First-principles data

DFT-r2SCAN run on tetragonal Ru4Ti [No. 87] finished: cell volume = 140.1 Å³, number of formula units Z = 2, volume per atom = 14.01 Å³
DFT-r2SCAN run on hexagonal WZrC2 [No. 187] finished: volume of the conventional unit cell = 46.97 Å³, number of atoms in the cell = 4, volume per atom = 11.74 Å³
vdW-DF2 run on tetragonal AlCu2BO4 [No. 82] finished: cell volume V = 165.9 Å³, number of formula units Z = 2
DFT-HSE06 run on tetragonal ZnMgSr [No. 129] finished: conventional cell volume = 174.3 Å³, number of atoms in the cell = 6, volume per atom = 29.04 Å³